Computed values

Within r²SCAN, Ga2Zn2Na (I4/mmm) is found to have a volume of the unit cell (10 atoms) of 187.9 Å³.

Within r²SCAN, CaZnTi2O6 (R3) is found to have a cell volume V (hexagonal axes, Z = 3) of 334.2 Å³ and a volume per atom of 11.14 Å³.

InCu4Sc (F-43m) was studied in DFT-LDA, where its unit cell volume equals 327.4 Å³ and its number of atoms in the cell equals 24.

Pb2RaTeSe2 (P-3m1) was studied in r²SCAN+rVV10, where its volume of the conventional unit cell (12 atoms) equals 407.8 Å³ and its volume per atom equals 33.98 Å³.

Within r²SCAN, InKRb2F6 (Fm-3m) is found to have a unit cell volume (Z = 4) of 760.1 Å³.

Within optB88-vdW, L12 Ir3Zr (Pm-3m) is found to have a volume of the conventional unit cell of 62.99 Å³, a number of atoms in the cell of 4 and a volume per atom of 15.75 Å³.

Within r²SCAN+rVV10, Bi2NiCa6 (P-62m) is found to have a unit cell volume (Z = 1) of 273.6 Å³ and a volume per atom of 30.40 Å³.

ZnHg6S2Se5 (R3m) was studied in HSE, where its conventional cell volume (hexagonal axes) equals 1156 Å³ and its number of atoms in the cell equals 42.